Formula	Space group	Method	Calculated G0W0 band gap without excitonic effects [eV]
Na₃PSe₄	P4̄2₁c	G₀W₀@r²SCAN, before the exciton	2.98
K3VO4	P21/m	G₀W₀@r²SCAN, before the exciton	6.81
Rb2Se	P-62m	G₀W₀@r²SCAN, before the exciton	3.43
CaBeSiO4	P1	G₀W₀@r²SCAN, before the exciton	8.48
KNa4Cl5	I4/m	G₀W₀@r²SCAN, before the exciton	8.60